{"formula": "BiCa2F", "sg": "P21/c", "case": "XPS Ca 2p signal, reference: calcium, in space group 225", "xc": "r2SCAN meta-GGA", "binding energy relative to the valence band maximum [eV]": 346.32, "BE shift [eV]": 0.12, "ΔBE (initial-state contribution) [eV]": -0.96, "screening contribution to ΔEB [eV]": 1.07}
{"formula": "(100)-oriented Mo2NbW surface", "sg": "Immm", "case": "11.1 Å film", "xc": "HSE06 hybrid DFT", "density of states within about 0.2 eV of the Fermi energy [states/eV per atom]": 0.607}
{"formula": "C7Hf5Ta2", "sg": "P-1", "case": "B_i⁰, 28-atom cell, from the pure elements", "xc": "PET-OMAD-S (machine-learned potential)", "ΔEf [eV]": 3.13}
{"formula": "H2Mo", "sg": "Fm-3m", "case": "spin-orbit: if heavy", "xc": "r2SCAN meta-GGA", "logarithmic moment ω_log of the Eliashberg spectral function at the r2SCAN level, after any spin-orbit correction [meV]": 17.9, "clean-limit London penetration depth (r2SCAN, with any spin-orbit correction) [nm]": 38, "clean-limit coherence length (r2SCAN, with any SOC correction) [nm]": 34, "superconducting gap variation across the Fermi surface (r2SCAN, SOC-corrected where applicable) [%]": 41, "r2SCAN λ⟨ω²⟩ with spin-orbit correction where applied [meV²]": 1483}
{"formula": "C2O6V", "sg": "P21/c", "case": "at 600 K", "xc": "r2SCAN+U", "50% quantile of the κL-weighted phonon frequency distribution for a 100 nm grain size [1/cm]": 91, "90% quantile of the κL-weighted phonon frequency distribution for a 100 nm grain size [1/cm]": 391}
{"formula": "N6VW5", "sg": "P3m1", "xc": "MACE-MPA-0 (machine-learned potential)", "remark": "doubtful: the cell is unstable against strain in DFT", "Voigt–Reuss–Hill shear modulus [GPa]": 54.86, "Young's modulus (Voigt–Reuss–Hill average) [GPa]": 150.6, "single-crystal elastic constant C11 [GPa]": 330.8, "single-crystal elastic constant C12 [GPa]": 212.7, "single-crystal elastic constant C13 [GPa]": 140.4, "single-crystal elastic constant C33 [GPa]": 211.9}
{"formula": "GeO8Ti3", "sg": "C222", "xc": "r2SCAN meta-GGA", "elastic tensor component C11 [GPa]": 321, "elastic tensor component C12 [GPa]": 150, "elastic tensor component C13 [GPa]": 185, "elastic tensor component C22 [GPa]": 233, "elastic tensor component C23 [GPa]": 150, "elastic tensor component C33 [GPa]": 322}
{"formula": "AlCoGa4", "sg": "I4/mcm", "case": "Al_Co⁰, 24-atom cell", "xc": "SOGGA11", "density of states within about 0.4 eV of the Fermi energy [states/eV per atom]": 0.290}